Compound  Space group  System  Method  Remark  Result
HfNb4  C2/m  -  HSEsol  -  average volume per atom 18.3 Å³/atom
Ga3C  R-3m  -  hybrid DFT (HSE06)  doubtful: it includes the strain energy of another functional's geometry  heat of formation 0.49 eV per atom
Ni4RhPt5  P4/mmm  -  DFT (r2SCAN)  -  average Bader volume per Ni atom 9.9 Å³; average Bader volume per Rh atom 13.6 Å³; average Bader volume per Pt atom 16.3 Å³
C9H7BrCuN3O2  P-1  (111) facet, top layer CNH2Br, then CuC4N2H  r²SCAN+rVV10  -  E_surf 0.16 J/m²
Au6GaGe2  C2/m  -  DFT (r2SCAN)  -  ε_1 at 633 nm -19; imaginary part of the dielectric constant at a wavelength of 633 nm 18
TaCoRuIr  Pmmm  -  DFT (r2SCAN)  -  EFG tensor eigenvalue V_zz for Ta -3.30 ×10²¹ V/m²; absolute value of eQV_zz/h at the tantalum nucleus 253 MHz; max. NQR freq. (Ta) 51.8 MHz; EFG tensor eigenvalue V_zz for Co -2.31 ×10²¹ V/m²
Ag5AsSe4  P1  -  HSE06 + spin-orbit coupling  -  undoped thermopower S at 900 K with relaxation time inversely proportional to the DOS -656 μV K⁻¹
HgCdTe2  P-4m2  at 300 kelvin  r²SCAN+rVV10  -  κ_L along a 0.92 W m⁻¹ K⁻¹; κ_lat (b axis) 0.92 W m⁻¹ K⁻¹; κ_lat (c axis) 0.77 W m⁻¹ K⁻¹
Tl3CoCl5  I4/mcm  -  r²SCAN+U+rVV10  -  distance to the convex hull 3 meV atom⁻¹; mass density 5.75 g/cm³; E_form (SOC) -1.072 eV per atom
orthorhombic Pd3B (010)/cubic Na2Se (111)  -  -  r²SCAN+rVV10  -  shortest interfacial contact distance 2.63 Å; interface dipole 2.27 eV
AlMo7O12  R-3  -  r²SCAN+U  -  maximum local moment m_max 1.77 μ_B; saturation magnetization 0.00 T; lowest energy among non-FM spin configurations, referenced to FM -255 meV per magnetic atom
Ca8CdTl2  C2/m  -  DFT (r2SCAN)  -  total spin magnetization with SOC 0.25 μB per formula unit